r2SCAN+SOC gives n-type carriers in monoclinic Hg2CdS3 in Cc, monoclinic (remark: The undoped crystal's own electrons and holes change the coefficient by 10 μV/K or more up to 10¹⁸ per cm³ at 600 K and up to 10¹⁸ at 900 K, and the second set's often at heavier doping and lower temperature too. Those values hang on the gap, and on giving electrons and holes the same relaxation time. r2SCAN usually makes a gap too narrow. HSE06 gives these bands a gap of 0.94 eV) a highest power factor over relaxation time (with a coefficient of at least 100 microvolt per K, 900 K) of 4.7 ×10¹⁰ W/(m K² s).